Simulation summary

Crystal & Symmetry & Functional & Result \\
\hline
Nb3CoNi2Si3 & P3m1 & r²SCAN & conventional cell volume (Z = 1) 134.5 Å³ \\
BAl6N6As & R3m & PBEsol & conventional cell volume (hexagonal axes, 42 atoms) 472.0 Å³; volume per atom 11.24 Å³ \\
KCuSe & P6_3/mmc & OFR2 & conventional cell volume 140.8 Å³; number of atoms in the cell 6; volume per atom 23.47 Å³ \\
PdS2 & Pnnm & PBEsol & conventional cell volume 102.9 Å³; number of atoms in the cell 6 \\
zinc selenide (ZnSe) & P4_2/mnm & PBEsol & conventional cell volume (Z = 4) 188.9 Å³ \\
MgS & R3m & r2SCAN+D3(BJ)-ATM & conventional cell volume (hexagonal axes, 18 atoms) 403.3 Å³ \\
Zn8Ge3SiO16 & P-4m2 & HSEsol & conventional cell volume 277.8 Å³; number of atoms in the cell 28 \\
BaPbTi2O6 & Amm2 & PBEsol & conventional cell volume 251.7 Å³; number of atoms in the cell 20 \\
ScWB4 & P6/mmm & r²SCAN & conventional cell volume (Z = 1) 55.02 Å³ \\
K2B4N5H & P2_1/c & r²SCAN & conventional cell volume 654.7 Å³; number of formula units Z 4 \\
FeB-type hafnium monosilicide & - & r²SCAN & conventional cell volume 135.4 Å³; number of atoms in the cell 8 \\
wolframite-type gallium tantalate & P2/c & PET-OMAD-S (machine-learned potential) & conventional cell volume (12 atoms) 127.4 Å³; volume per atom 10.62 Å³ \\
RbHgSbSe3 & P2_1/c & r2SCAN+rVV10 & conventional cell volume (Z = 4) 743.3 Å³ \\
GeC3O8 & C2 & MACE-MPA-0 (machine-learned potential) & conventional cell volume 225.9 Å³; number of formula units Z 2; volume per atom 9.415 Å³ \\
VTiNbO6 & Cm & PET-OMat-S (machine-learned potential) & conventional cell volume 216.9 Å³; number of formula units Z 2; volume per atom 12.05 Å³ \\
CuAl3 & P-3m1 & r²SCAN & conventional cell volume (Z = 1) 58.56 Å³; volume per atom 14.64 Å³ \\
copper(I) dicyanamide (CuC2N3) & Cmcm & r2SCAN+rVV10 & conventional cell volume 304.6 Å³; number of atoms in the cell 24; volume per atom 12.69 Å³ \\
AlN & P42/mnm & PET-OMat-S (machine-learned potential) & conventional cell volume (8 atoms) 88.59 Å³ \\
Mg5Ni & P4/mmm & optB88-vdW & conventional cell volume 117.4 Å³; number of atoms in the cell 6 \\
Zr2S5 & C2/m & r2SCAN+rVV10 & conventional cell volume 641.8 Å³; number of formula units Z 4 \\
Sr28In11 & Imm2 & r²SCAN & conventional cell volume (78 atoms) 3225 Å³ \\
ZrTiS3Se & Cm & r2SCAN+D3(BJ) & conventional cell volume (24 atoms) 519.9 Å³; volume per atom 21.66 Å³ \\
ZrPd6Pt2 & Immm & r²SCAN & conventional cell volume 278.2 Å³; number of formula units Z 2 \\
ordered Cd0.5Hg0.5Te & P4/mmm & LDA & conventional cell volume 104.7 Å³; number of atoms in the cell 4 \\